DFT results

According to the study of doping limits (r2SCAN, against HSE06's band edges), Ca4ZrN4 (space group P-1) has an E_CBM − E_pin for n-type doping of -0.39 eV and a p-type Fermi level limit above E_v of 0.78 eV.

At the the study of doping limits (r2SCAN+rVV10, against HSE06's band edges) level, chalcopyrite MgSnAs2 shows an E_CBM − E_pin for n-type doping of -0.20 eV and a p-type Fermi level limit above E_v of 0.36 eV.